yttrium(III) sulfide (Y$_{2}$S$_{3}$) (Fddd, No. 70) by r²SCAN => median photon energy of the optical transitions 6.194 eV
Cd$_{5}$Hg$_{3}$S$_{8}$ (P3m1, No. 156), ordered P3m1 structure with 25% unlike-atom pairs by GGA-PBEsol => median photon energy of the optical transitions 4.240 eV
Ga2Al4P5As (P3m1), -3% biaxial strain in the (0001) plane by r²SCAN => median photon energy of the optical transitions 5.188 eV, elastic strain energy 24.93 meV atom⁻¹, mean biaxial stress (tension positive) -6.607 GPa
Ba$_{2}$TiGeO$_{6}$ (P4/mmm, No. 123), lattice parameters set to Ba$_{2}$ZrGeO$_{6}$ values by r²SCAN => median photon energy of the optical transitions 7.034 eV
Cu$_{2}$B$_{2}$S$_{3}$Se (Pc, No. 7), -3% [100] uniaxial strain by r²SCAN => median photon energy of the optical transitions 5.712 eV, elastic strain energy 7.198 meV atom⁻¹, σ$_{uniaxial}$ (tensile > 0) -5.032 GPa
CuAu-I ordered InGaAs2 (P-4m2) by r²SCAN => median photon energy of the optical transitions 3.816 eV, ΔE relative to Cmmm -635.8 meV atom⁻¹
MgZn$_{5}$SiO$_{8}$ (Immm, No. 71), lattice parameters set to Zn$_{5}$CdSiO$_{8}$ values by GGA-PBEsol => median photon energy of the optical transitions 8.142 eV
Na$_{4}$Y$_{2}$ScInS$_{8}$ (C2/m, No. 12) by GGA-PBEsol => median photon energy of the optical transitions 5.454 eV
BaCaMg$_{4}$Sb$_{4}$ (Cmme, No. 67), 2:2 superlattice by GGA-PBEsol => median photon energy of the optical transitions 2.599 eV
CdAs2 (I4122), -1% biaxial strain in the (110) plane by GGA-PBEsol => median photon energy of the optical transitions 2.839 eV, elastic strain energy 1.847 meV atom⁻¹, mean biaxial stress (tension positive) -1.088 GPa
alpha-PbO2-type stannic oxide, -2.4% [001] uniaxial strain by TASK => median photon energy of the optical transitions 11.49 eV
Y$_{2}$Ga$_{4}$ScAlN$_{8}$ (Amm2, No. 38), -3% [001] uniaxial strain by HLE16 => median photon energy of the optical transitions 6.583 eV
SrLaBiZrO$_{6}$ (R3, No. 146) by r²SCAN => median photon energy of the optical transitions 7.573 eV
AgAlSnSe$_{4}$ (Imma, No. 74) by r²SCAN => median photon energy of the optical transitions 4.346 eV
selenium(IV) oxide (SeO$_{2}$) (Pmc2$_{1}$, No. 26), (100) in-plane biaxial strain of -0.75% by r2SCAN+D3(BJ) => median photon energy of the optical transitions 7.245 eV, elastic strain energy 0.608 meV atom⁻¹, mean biaxial stress (tension positive) -0.483 GPa